When AcRhZn (Pnma) is calculated with r²SCAN, the net moment is 0.00 μB/formula unit.
When MgMnO2(OH)2 (C2/c) is calculated with GGA-PBE, the magnetic moment is 0.00 μB/formula unit.
We ran r²SCAN on Au₄Hg₂Cd₃ (I4/mmm) and found that its net moment is 0.00 μB/formula unit.
We ran r²SCAN on Hf3ZrNi4 (Pmm2) and found that its magnetic moment is 0.00 μB/formula unit.
When Rb2NaH2(BH4) (P3m1) is calculated with r2SCAN+rVV10, the magnetic moment is 0.00 μB per formula unit.
We ran r²SCAN on Ba₅Ga (P4/mmm) and found that its net moment is 0.00 μB/formula unit.
We ran GGA-PBEsol on Cu₂FeGe₃ (Cmmm) and found that its total spin moment is 0.39 μB/formula unit.
When Er₂BiN₂ (I4/mmm) is calculated with PBEsol+SOC (remark: another spin order may be lower), the total magnetization is 5.34 μB per formula unit.